1. SnCd4S4Se in Cm, No. 8, neutral vacant S site (VS) (site 1 of 4), relative to the pure elements, supercell of 30 atoms: PBEsol formation energy 2.59 eV
2. Mg-Au-Al compound MgAu4Al2 in P63/mmc, No. 194: r2SCAN interband ε2 (3 eV) 7.7, interband ε2 (5 eV) 3.8
3. crystalline Ta3Zn/ZrO2 interface: r2SCAN (remark: a learned potential made the glass) work function of the parted electrode 4.398 eV, unrelaxed work of separation 3.653 J/m²
4. AlGaMgTeSe3 in P1, No. 1, hole-type charge carriers: r2SCAN with spin–orbit coupling Seebeck coefficient at 900 K (doping 1e+18 per cm³) 765 μV/K, Seebeck coefficient at 900 K (doping 1e+19 per cm³) 566 μV/K, Seebeck coefficient at 900 K (doping 1e+20 per cm³) 369 μV/K, Seebeck coefficient at 900 K (doping 1e+21 per cm³) 175 μV/K
5. PtMgTeO6 in P42nm, No. 102, 600 K: r2SCAN lattice thermal conductivity 12 W/(m K), isotopically pure lattice thermal conductivity 12 W/(m K), lattice thermal conductivity in 100 nm grains 7.5 W/(m K), lattice thermal diffusivity 3.4 mm²/s, isochoric heat capacity 3.45 MJ/(m³ K), heat capacity weighted anharmonic linewidth percent of frequency 1.7
6. hexagonal LiPd(10-10) grown on tetragonal PaAs2(001), fit 2: r2SCAN+rVV10 shortest distance across 2.61 Å
7. Cr-Mn compound Cr3Mn in P4/mmm, No. 123: r2SCAN mean Bader charge (Cr) 0.04 e, mean Bader charge (Mn) -0.11 e
8. ordered BaTe0.75S0.25 in Pmmm, No. 47, 300 K: r2SCAN+rVV10 lattice thermal conductivity within one 100 nm grain (a) 1.5 W/(m K), lattice thermal conductivity within one 100 nm grain (b) 1.7 W/(m K), lattice thermal conductivity within one 100 nm grain (c) 1.4 W/(m K)
9. barium zinc sulfide (Ba2ZnS3) in Pnma, No. 62, 300 K: r2SCAN+rVV10 lattice thermal conductivity within one 100 nm grain (a) 1.2 W/(m K), lattice thermal conductivity within one 100 nm grain (b) 2.0 W/(m K), lattice thermal conductivity within one 100 nm grain (c) 1.1 W/(m K)
10. β-AgI in P63mc: optB88-vdW lattice constant a 4.643 Å, lattice constant c 7.637 Å; vs measured: a = 4.58, c = 7.49 Å (wurtzite, 93 K)
11. molybdenum titanium silicide (Mo2TiSi3) in Amm2, No. 38, under uniaxial strain of +1.5% in the [010] direction, other dimensions fixed: HSE06 (remark: without LO-TO splitting) highest zone-center phonon 404 cm⁻¹
12. La-Fe-Al compound LaFeAl5 in P4/mmm, No. 123: r2SCAN magnetic moment 0.00 μB per atom
13. Pd-In compound Pd5In in R32, No. 155, neutral vacant In site (VIn), Pd-rich limit, 24-atom supercell: rev-vdW-DF2 (remark: doubtful: it includes the strain energy of another functional's geometry) formation energy 1.62 eV
14. MgZn3Se4 in Cm, Cm order with 42% unlike pairs: HSE06 calculated band gap 2.56 eV
15. magnesium scandium zirconium nitride (MgSc2ZrN4) in I-42m, No. 121: HSE06 elastic constant C33 185.2 GPa, elastic constant C44 78.84 GPa, Poisson's ratio (Hill average) 0.340, longitudinal speed of sound in a polycrystal 7.444 km/s, transverse speed of sound in a polycrystal 3.668 km/s, elastic Debye temperature 505.0 K
16. Ag2SrGeTe4 in I222, No. 23: r2SCAN+rVV10 formation energy -0.53 eV per atom